Calculated properties

DFT (r2SCAN) run on BaBi₂B₄O₁₀(010) surface (P2₁/c, no. 14), top layer O (out of BaBO₂), then a half layer of O, O, BaBO (out of BaBO₂) and B finished: occupied surface-state energy referenced to the valence band top = 0.76 eV, empty surface state depth below EC = 0.77 eV, direction-averaged surface stress (tensile positive) = 0.4 N/m
DFT (r2SCAN) run on SrAl₄O₇(110) surface (C2/c, no. 15), top layer AlO, then O finished: occupied surface-state energy referenced to the valence band top = 0.62 eV, empty surface state depth below EC = 0.48 eV, direction-averaged surface stress (tensile positive) = 0.2 N/m
DFT (r2SCAN) run on CaSnO₃(121) surface (Imma, no. 74), top layer 2 O, then O finished: occupied surface-state energy referenced to the valence band top = 0.44 eV, empty surface state depth below EC = 0.40 eV, direction-averaged surface stress (tensile positive) = 1.4 N/m
r²SCAN+U run on Rb₂Nb₆VCl₁₈(112̄0) surface (R3̄, no. 148), top layer a half layer of Cl, then 2 Cl, Cl, Nb, a half layer of Cl and NbCl finished: occupied surface-state energy referenced to the valence band top = 0.14 eV, direction-averaged surface stress (tensile positive) = 0.3 N/m